Calculated properties

LiBiNb2O7 [Aem2, orthorhombic]; hybrid DFT (HSE06); ΔEf -2.35 eV atom⁻¹